Computed values

* BaCu2SnSe4 in Ama2: r²SCAN+rVV10 and r²SCAN single-crystal elastic constant C11 85.6 GPa, single-crystal elastic constant C12 28.3 GPa, single-crystal elastic constant C13 35.7 GPa, single-crystal elastic constant C22 63.0 GPa, single-crystal elastic constant C23 20.7 GPa, single-crystal elastic constant C33 86.4 GPa
* glassy Ge27In18Se29Te26: r²SCAN+rVV10 (remark: a learned potential made the glass) ρ 5.324 g/cm^3, modulus of elasticity in tension 28.083 GPa, mean coordination number 3.210, average bond distance 2.681 angstrom, ΔEf -0.213 eV per atom
* La2RhCu in P21/m: r2SCAN (remark: metallic, and in good metals electrons carry most of the heat) Pugh's ductility index (B/G) 5.27, compressional wave velocity 3.20 km s⁻¹, transverse sound velocity 1.25 km s⁻¹, mean sound velocity vm 1.41 km s⁻¹, Debye temperature (ΘD) 145 K, minimum lattice thermal conductivity 0.38 W/(m·K)
* Ti2FeN in P4/nmm: r2SCAN (remark: the magnetic order is undecided) largest local moment 2.52 Bohr magnetons, spontaneous magnetization 0.05 T, absolute spin polarisation at the Fermi level 1 %, energy by which FM order is favored over the best competing order -3 meV per magnetic atom
* La5O2NS4 in C2/m: r2SCAN shear modulus G 40.1 GPa, modulus of elasticity in tension 103 GPa, Poisson ratio (ν) 0.29, mass density 5.41 g/cm^3, B 80.5 GPa, universal anisotropy 0.19
* Sr2SiSb4 in I-42d: r2SCAN volume per atom 33.8 Å³/atom
* MoPd12Al3 in P4/mmm: r2SCAN Mo-4d N(EF) per eV per Mo atom 1.51, Pd-4d N(EF) per eV per Pd atom 0.46, Al-3p N(EF) per eV per Al atom 0.17
* NbMn2C2 in R-3m: r2SCAN magnetization M 0.96 μ_B/atom
* Ba2MnSi2O7Cl in P4bm: r²SCAN+U Ba 5p PDOS per atom integrated over occupied states 5.9, centre of gravity of the occupied Ba 5p states with respect to the top of the valence band -10.27 eV, Mn 3d PDOS per atom integrated over occupied states 4.9, centre of gravity of the occupied Mn 3d states with respect to the top of the valence band -3.10 eV, Si 3p PDOS per atom integrated over occupied states 0.9, centre of gravity of the occupied Si 3p states with respect to the top of the valence band -3.88 eV
* ZnIn2SnP4 in I-42m, Sb on Sn's site: r²SCAN with HSE06 band edges PL band width W(300 K) for hole capture by the 0 state 0.27 eV
* BaTeO3 in P21/m, nitrogen dopant on an oxygen site (NO), 2e site (0.85, 0.25, 0.89): r²SCAN with HSE06 band edges (remark: further charges may be stable) unpaired-spin count for q = +3 2, unpaired-spin count for q = +1 0.00, unpaired-spin count for q = 0 1, unpaired-spin count for q = -1 0.00
* BaPt3In2 in P6/mmm: r2SCAN volume per atom 21.7 Å³/atom
* CaLa3Mg5 in R-3: r2SCAN magnetization M 0.00 μ_B/atom
* Al2AsSb in R3m, +1% strain applied along the [11-20] axis: r2SCAN minimum optical phonon frequency ω_min at the Γ point (imaginary modes negative) 64.45 cm⁻¹, lattice thermal conductivity at 300 K, averaged over x, y and z 45.43 W/(m·K), κL (⊥ c, 300 K) 48.49 W/(m·K), lattice thermal conductivity κL along c at 300 K 39.30 W/(m·K), direction-averaged lattice contribution to the thermal conductivity at 300 K with every element isotopically pure 46.54 W/(m·K)
* YAgTe2 in Amm2: r²SCAN+rVV10 volume per atom 28.0 Å³/atom
* Sr3Ru4Ga4 in I-43m: r2SCAN (remark: metallic, and in good metals electrons carry most of the heat) Pugh's ductility index (B/G) 2.10, compressional wave velocity 4.64 km s⁻¹, transverse sound velocity 2.50 km s⁻¹, mean sound velocity vm 2.79 km s⁻¹, Debye temperature (ΘD) 300 K, minimum lattice thermal conductivity 0.70 W/(m·K)